Computed values

Crystal & Symmetry & System & Method & Remark & Result \\
\hline
In$_2$Se$_3$ & Cc, No. 9 & F dopant on a Se site (FSe), site 4a at 0.12 0.42 0.35, in the growth that favours it most & r²SCAN+rVV10 with HSE06 band edges & - & defect formation energy ΔH$_D$,q (q = +1, E$_F$ = E$_V$) -0.17 eV; defect formation energy ΔH$_D$,q (q = -1, E$_F$ = E$_V$) 2.48 eV \\
AgCuCdSiS$_4$ & I$\bar{4}$, No. 82 & Mg dopant on a Cu site (MgCu), in the growth that favours it most & r²SCAN with HSE06 band edges & - & defect formation energy ΔH$_D$,q (q = +1, E$_F$ = E$_V$) -0.38 eV; defect formation energy ΔH$_D$,q (q = 0, E$_F$ = E$_V$) 1.70 eV \\
Sr3WO6 & R-3 & Li on Sr's site, in the growth that favours it most & r²SCAN with HSE06 band edges & - & defect formation energy ΔH$_D$,q (q = +1, E$_F$ = E$_V$) 1.48 eV; defect formation energy ΔH$_D$,q (q = 0, E$_F$ = E$_V$) 1.65 eV; defect formation energy ΔH$_D$,q (q = -1, E$_F$ = E$_V$) 3.25 eV \\
GaPSeS$_3$ & P1, No. 1 & Se vacancy defect (VSe), in the growth that favours it most & r²SCAN with HSE06 band edges & - & defect formation energy ΔH$_D$,q (q = +2, E$_F$ = E$_V$) 0.08 eV; defect formation energy ΔH$_D$,q (q = +1, E$_F$ = E$_V$) 0.68 eV; defect formation energy ΔH$_D$,q (q = 0, E$_F$ = E$_V$) 1.51 eV; defect formation energy ΔH$_D$,q (q = -1, E$_F$ = E$_V$) 3.55 eV; defect formation energy ΔH$_D$,q (q = -2, E$_F$ = E$_V$) 5.85 eV \\
BaSc$_2$Te$_4$ & Pnma, No. 62 & Mg dopant on a Sc site (MgSc), site 4c at 0.06 0.25 0.39, in the growth that favours it most & r²SCAN+rVV10 with HSE06 band edges & - & defect formation energy ΔH$_D$,q (q = 0, E$_F$ = E$_V$) 0.53 eV; defect formation energy ΔH$_D$,q (q = -1, E$_F$ = E$_V$) 0.55 eV \\
Zn$_2$Sn$_2$As$_3$N & C2, No. 5 & C dopant on a N site (CN), in equilibrium with the phases into which the crystal would decompose & r²SCAN with HSE06 band edges & - & defect formation energy ΔH$_D$,q (q = 0, E$_F$ = E$_V$) 2.35 eV; defect formation energy ΔH$_D$,q (q = -1, E$_F$ = E$_V$) 2.36 eV \\
oldhamite (CaS) & - & Ca vacancy defect (VCa), in the growth that favours it most & r²SCAN with HSE06 band edges & - & defect formation energy ΔH$_D$,q (q = +4, E$_F$ = E$_V$) 2.39 eV; defect formation energy ΔH$_D$,q (q = +3, E$_F$ = E$_V$) 2.29 eV; defect formation energy ΔH$_D$,q (q = +2, E$_F$ = E$_V$) 2.00 eV; defect formation energy ΔH$_D$,q (q = +1, E$_F$ = E$_V$) 2.91 eV; defect formation energy ΔH$_D$,q (q = 0, E$_F$ = E$_V$) 3.50 eV; defect formation energy ΔH$_D$,q (q = -1, E$_F$ = E$_V$) 3.62 eV \\
Li5La5Si4N12 & P-4b2 & Mg on La's site, site 2d at 0 0.5 0.5, in the growth that favours it most & r²SCAN with HSE06 band edges & further charges may be stable & defect formation energy ΔH$_D$,q (q = 0, E$_F$ = E$_V$) 2.64 eV; defect formation energy ΔH$_D$,q (q = -1, E$_F$ = E$_V$) 3.52 eV \\
chalcopyrite CuAlSe$_2$ & - & Mg dopant on an Al site (MgAl), in the growth that favours it most & r²SCAN with HSE06 band edges & - & defect formation energy ΔH$_D$,q (q = 0, E$_F$ = E$_V$) 0.96 eV \\
HgBeSe$_2$ & I$\bar{4}$2d, No. 122 & native Se interstitial (Se$_\text{i}$), in the growth that favours it most & r²SCAN with HSE06 band edges & - & defect formation energy ΔH$_D$,q (q = +4, E$_F$ = E$_V$) 1.94 eV; defect formation energy ΔH$_D$,q (q = +3, E$_F$ = E$_V$) 1.83 eV; defect formation energy ΔH$_D$,q (q = +2, E$_F$ = E$_V$) 1.23 eV; defect formation energy ΔH$_D$,q (q = +1, E$_F$ = E$_V$) 1.64 eV; defect formation energy ΔH$_D$,q (q = 0, E$_F$ = E$_V$) 2.29 eV; defect formation energy ΔH$_D$,q (q = -1, E$_F$ = E$_V$) 4.76 eV \\
Ca$_9$CdO$_{10}$ & C2/m, No. 12 & native O interstitial (O$_\text{i}$), in the growth that favours it most & r²SCAN with HSE06 band edges & - & defect formation energy ΔH$_D$,q (q = +2, E$_F$ = E$_V$) 2.06 eV; defect formation energy ΔH$_D$,q (q = +1, E$_F$ = E$_V$) 1.74 eV; defect formation energy ΔH$_D$,q (q = 0, E$_F$ = E$_V$) 2.42 eV; defect formation energy ΔH$_D$,q (q = -1, E$_F$ = E$_V$) 5.96 eV; defect formation energy ΔH$_D$,q (q = -2, E$_F$ = E$_V$) 9.07 eV \\
ZnTa2O6 & Pbcn & interstitial H, in the growth that favours it most & r²SCAN with HSE06 band edges & further charges may be stable & defect formation energy ΔH$_D$,q (q = +1, E$_F$ = E$_V$) -2.64 eV; defect formation energy ΔH$_D$,q (q = -1, E$_F$ = E$_V$) 6.41 eV \\
Cu2CdGeSe2S2 & Fmm2 & F on S's site, in the growth that favours it most & r²SCAN with HSE06 band edges & - & defect formation energy ΔH$_D$,q (q = +1, E$_F$ = E$_V$) 0.54 eV; defect formation energy ΔH$_D$,q (q = -1, E$_F$ = E$_V$) 2.47 eV \\
BaAl$_2$(P$_2$O$_7$)$_2$ & P$\bar{1}$, No. 2 & N dopant on an O site (NO), site 2i at 0.32 0.37 0.24, in the growth that favours it most & r²SCAN with HSE06 band edges & - & defect formation energy ΔH$_D$,q (q = +3, E$_F$ = E$_V$) 1.29 eV; defect formation energy ΔH$_D$,q (q = +2, E$_F$ = E$_V$) 1.20 eV; defect formation energy ΔH$_D$,q (q = +1, E$_F$ = E$_V$) 1.71 eV; defect formation energy ΔH$_D$,q (q = 0, E$_F$ = E$_V$) 2.60 eV; defect formation energy ΔH$_D$,q (q = -1, E$_F$ = E$_V$) 5.83 eV \\
Sc2Mo3O12 & Pbcn & F on O's site, site 8d at 0.17 0.36 0.2, in the growth that favours it most & r²SCAN with HSE06 band edges & further charges may be stable & defect formation energy ΔH$_D$,q (q = +1, E$_F$ = E$_V$) -2.27 eV; defect formation energy ΔH$_D$,q (q = 0, E$_F$ = E$_V$) 1.81 eV \\
LiH & Fm-3m & H vacancy, in the growth that favours it most & r²SCAN with HSE06 band edges & - & defect formation energy ΔH$_D$,q (q = +1, E$_F$ = E$_V$) -2.21 eV; defect formation energy ΔH$_D$,q (q = 0, E$_F$ = E$_V$) 0.61 eV; defect formation energy ΔH$_D$,q (q = -1, E$_F$ = E$_V$) 4.66 eV \\
Ge$_2$SiAs$_3$ & C2/m, No. 12 & H interstitial (H$_\text{i}$), in the growth that favours it most & r²SCAN+rVV10 with HSE06 band edges & - & defect formation energy ΔH$_D$,q (q = +1, E$_F$ = E$_V$) 1.23 eV; defect formation energy ΔH$_D$,q (q = -1, E$_F$ = E$_V$) 2.34 eV \\
CaMg$_2$As$_2$ & P$\bar{3}$m1, No. 164 & Se dopant on an As site (SeAs), in the growth that favours it most & r²SCAN with HSE06 band edges & - & defect formation energy ΔH$_D$,q (q = +1, E$_F$ = E$_V$) -0.78 eV; defect formation energy ΔH$_D$,q (q = 0, E$_F$ = E$_V$) 1.10 eV \\
Al11O15N & P1 & Al vacancy, site 1a at 0.27 0.75 0.74, in the growth that favours it most & r²SCAN with HSE06 band edges & - & defect formation energy ΔH$_D$,q (q = +1, E$_F$ = E$_V$) 7.38 eV; defect formation energy ΔH$_D$,q (q = 0, E$_F$ = E$_V$) 7.61 eV; defect formation energy ΔH$_D$,q (q = -2, E$_F$ = E$_V$) 10.94 eV; defect formation energy ΔH$_D$,q (q = -3, E$_F$ = E$_V$) 15.12 eV \\
3R-MoS$_2$ & - & Cl dopant on a S site (ClS), site 3a at 0 0 0.42, in the growth that favours it most & r²SCAN+rVV10 with HSE06 band edges & - & defect formation energy ΔH$_D$,q (q = +1, E$_F$ = E$_V$) 0.56 eV; defect formation energy ΔH$_D$,q (q = 0, E$_F$ = E$_V$) 1.52 eV; defect formation energy ΔH$_D$,q (q = -1, E$_F$ = E$_V$) 3.02 eV \\
Li$_2$TaNbO$_6$ & R3, No. 146 & Ti dopant on a Ta site (TiTa), in the growth that favours it most & r²SCAN with HSE06 band edges & - & defect formation energy ΔH$_D$,q (q = +3, E$_F$ = E$_V$) -1.72 eV; defect formation energy ΔH$_D$,q (q = 0, E$_F$ = E$_V$) 1.94 eV; defect formation energy ΔH$_D$,q (q = -1, E$_F$ = E$_V$) 2.96 eV \\
BaSe$_3$ & P$\bar{4}$2$_1$m, No. 113 & P dopant on a Se site (PSe), site 2c at 0 0.5 0.17, in the growth that favours it most & r²SCAN+rVV10 with HSE06 band edges & - & defect formation energy ΔH$_D$,q (q = +1, E$_F$ = E$_V$) 1.16 eV; defect formation energy ΔH$_D$,q (q = 0, E$_F$ = E$_V$) 1.39 eV; defect formation energy ΔH$_D$,q (q = -1, E$_F$ = E$_V$) 2.30 eV \\
MgAs$_4$ & P4$_1$2$_1$2, No. 92 & P dopant on an As site (PAs), site 8b at 0.02 0.9 0.13, in the growth that favours it most & r²SCAN with HSE06 band edges & - & defect formation energy ΔH$_D$,q (q = 0, E$_F$ = E$_V$) 0.12 eV \\
InGeTe$_3$ & R$\bar{3}$, No. 148 & As dopant on a Te site (AsTe), in the growth that favours it most & r²SCAN+rVV10 with HSE06 band edges & - & defect formation energy ΔH$_D$,q (q = +3, E$_F$ = E$_V$) 0.62 eV; defect formation energy ΔH$_D$,q (q = +2, E$_F$ = E$_V$) 1.36 eV; defect formation energy ΔH$_D$,q (q = +1, E$_F$ = E$_V$) 0.51 eV; defect formation energy ΔH$_D$,q (q = 0, E$_F$ = E$_V$) 1.32 eV; defect formation energy ΔH$_D$,q (q = -1, E$_F$ = E$_V$) 1.37 eV \\